{"formula": "CdZn3STe3", "sg": "R3m", "xc": "r²SCAN", "remark": "without LO-TO splitting", "highest zone-center phonon frequency [cm⁻¹]": 256}
{"formula": "tin selenohypodiphosphate (Sn2P2Se6)", "sg": "Pc", "xc": "r2SCAN+rVV10 and r2SCAN", "elastic constant (C44) [GPa]": 19.1, "elastic constant (C55) [GPa]": 16.5, "elastic constant (C66) [GPa]": 15.3, "elastic constant (C15) [GPa]": -0.4, "elastic constant (C25) [GPa]": 1.2, "elastic constant (C35) [GPa]": 5.3}